Calculated properties

We ran DFT-r2SCAN on ordered Ta0.5Nb0.5W3 (Cmmm, orthorhombic) and found that its unit cell volume is 261.2 Å³, its number of atoms in the cell is 16 and its volume per atom is 16.32 Å³.
When Zr2V3Al (R-3m, rhombohedral) is calculated with DFT-PBEsol, the unit cell volume (hexagonal axes, 18 atoms) is 295.1 Å³ and the volume per atom is 16.39 Å³.